Simulation summary

Formula  Space group  Case  Functional  Result
RbCr3S3  P63/m  at 300 K  DFT (r2SCAN)  median free path (heat carriers) 12 nm; median speed (heat carriers) 2.0 km/s; median lifetime (heat carriers) 4.1 ps
Al2H6B3C3P5O20  P21  -  HSEsol  computed band gap 6.72 eV